DFT results

compound  space group  case  functional  remark  result  experiment
Ba2CoAuN  P4/mmm, no. 123  (110)-oriented surface, outermost layer a half layer of Ba, subsurface CoAuN  r²SCAN  -  outward relaxation of surface Ba atoms relative to the slab center -0.22 Å  -
Ti4ON3  Pm-3m, no. 221  V_N^0 center, nitrogen chemical potential at its upper limit  r²SCAN  -  energy of formation 2.98 eV  -
Sc2Ni6Si  -  thin film exposing the (100) face, around 8 Å in thickness, indices relative to the ordered structure's axes  HSE  -  density of states within about 0.2 eV of the Fermi energy 0.436 states/eV per atom  -
In2TiTe3  P21/m  -  r2SCAN+rVV10  -  mean distance between the Te site and its first-shell neighbors 2.829 Å  -
YGa3N4  Pmm2, no. 25  -  BEEF-vdW  without LO-TO splitting  highest Γ-point phonon frequency 653 cm^-1  -
Cu7Ag  C2/m  -  r²SCAN  -  elastic constant C11 184 GPa; elastic constant C12 139 GPa; elastic constant C13 129 GPa; elastic constant C22 222 GPa; elastic constant C23 100 GPa; elastic constant C33 221 GPa  -
Ta3Se4  P63/m  -  r²SCAN  -  mean atomic volume 21.7 Å³ per atom  -
K3ScNb2O8  P-3m1, no. 164  -  HSE  -  calculated E_gap 5.58 eV  -
P4mm PbTiO3 (100)/Fd-3m Ge (110), coincidence cell 2  -  -  r2SCAN+rVV10 with HSE06 band edges  -  hole barrier from PbTiO3 into Ge -1.91 eV; electron barrier from Ge into PbTiO3 0.279 eV  -
TlMn3S6  P-3m1, no. 164  -  r2SCAN+rVV10  -  ħω_p (intraband, unscreened) 2.46 eV; minimum Drude plasma frequency over polarization directions 1.32 eV; ħω of the lowest plasmon 6.85 eV; total solar absorptance of an opaque surface 57 %; luminous transmittance T_lum for a 10 nm thin film 36 %; spectral extent of optical hyperbolicity 0.00 eV  -
MgCr2S4  Fd-3m  start: r²SCAN  G₀W₀@r2SCAN  -  fundamental gap from single-shot GW on top of r²SCAN 2.54 eV; spin-conserving E_g^dir (G0W0/r²SCAN) 2.54 eV; energy separation between spin-up and spin-down conduction band edges from one-shot GW on r2SCAN 0.12 eV; energy separation between the spin-up and spin-down valence band maxima in single-shot GW starting from r2SCAN 0.55 eV  -
NaPd4As3  Imm2, no. 44  -  r²SCAN  -  ε_2 at 3 eV excluding the intraband (Drude) term 8.9; ε_2 at 5 eV excluding the intraband (Drude) term 6.5  -
Cs2C2O4  P21/c, no. 14  small electron polaron  r²SCAN  the carrier may be free  energy gain of the trapped state over the delocalized state 1.65 eV; E_c − E_t 3.25 eV; energy cost of the lattice distortion 1.60 eV  -
Ba2GaSbAs  P21/m, no. 11  -  r2SCAN+rVV10  -  ε_2 at 3 eV excluding the intraband (Drude) term 9.6; ε_2 at 5 eV excluding the intraband (Drude) term 7.3  -
RbLi2AsCl6  R-3, no. 148  -  HSE  -  electron band mass 1.09 m0  -
Nb5Ru  Cmmm  -  GGA-PBEsol  -  mean atomic volume 16.7 Å³ per atom  -
Ge3Sb2S6  R3m, no. 160  -  rVV10  -  bulk modulus K 33 GPa  -
monolayer WSeS stacked on monolayer WSSe  -  -  r2SCAN+rVV10 with HSE06 band edges  this method failed a lab check: barrier for holes  hole barrier from WSSe into WSeS 0.659 eV  -
Co4ZnGa3  R-3m  (11-20) surface, 10.0 Å film  SG4  -  density of states within about 0.2 eV of the Fermi energy 0.813 states/eV per atom  -
L12 VPt3  -  -  r²SCAN  -  density of states within about 0.2 eV of the Fermi energy 0.908 states/eV per atom; mean Fermi speed 3.162 10⁵ m/s; spin polarization near the Fermi level 57.87 %; largest single-site spin moment (m_max) 1.752 μB  VPt3 (phase not stated): ordered moment 1 μB (for V, 1.7 K, atomically ordered)
C21H13BF2N2S  P-1  -  r2SCAN+rVV10  -  Bader partial charge averaged over C sites 0.05 e; Bader partial charge averaged over H sites 0.07 e; Bader partial charge averaged over B sites 2.43 e; Bader partial charge averaged over N sites -1.53 e; Bader partial charge averaged over S sites 0.26 e; Bader partial charge averaged over F sites -0.86 e  -
Ba2Ni4InSn  P-3m1, no. 164  -  r²SCAN  -  mean atomic volume 23.3 Å³ per atom  -
Nd3ZnO  Cmcm  -  r2SCAN+rVV10  -  bulk modulus K 69 GPa  -
Pm-3m ScRh3 (111)/Pm-3m YPd3 (111) stack  -  -  r2SCAN+rVV10  -  work of separation W_sep 3.83 J m-2; minimum interfacial distance 2.77 Å; ΔΦ (ScRh3 relative to YPd3) 0.111 eV  -
Sc2CoAgSn2  P21/m, no. 11  -  r2SCAN+rVV10  the magnetic order is undecided  net magnetic moment μ 0.00 μB per atom  -
Bi3AsO7  P-1, no. 2  -  r2SCAN + spin-orbit coupling  -  r²SCAN energy gap with spin-orbit interaction 2.45 eV  -
MnInCrS4  Imma, no. 74  T/K = 600  r²SCAN  -  lattice thermal conductivity 4.1 W/(m·K); lattice thermal conductivity without isotope scattering 4.1 W/(m·K); κ_lat (grain size 100 nm) 2.4 W/(m·K); phonon thermal diffusivity 2.0 mm²/s; constant-volume volumetric heat capacity ρc_v 1.99 MJ/(m³ K); heat-capacity-weighted anharmonic phonon linewidth as a percentage of frequency 2.7  -
CuGaMoO5  Pca21, no. 29  -  r²SCAN  -  mean atomic volume 11.2 Å³ per atom  -
amorphous tantalum titanium oxide (Ta0.51Ti0.49O2.255)  -  -  r2SCAN+rVV10  a learned potential made the glass  material density 6.12 g/cc  -
La3VN5  I4/mcm, no. 140  -  HSE  -  calculated band gap in one spin channel 2.32 eV  -
Ir (001)/Ta2B (101) (CuAl2 structure) stack  -  -  r2SCAN+rVV10  this method failed its lab check  work of separation W_sep 6.12 J m-2; adhesion energy W_ad (capped at twice the metal's surface energy) 6.12 J m-2; contact angle 44 deg  -
Ba2AgCd4Al3  P-4m2, no. 115  -  LAK  doubtful: it includes the strain energy of another functional's geometry  E_f -0.16 eV atom⁻¹  -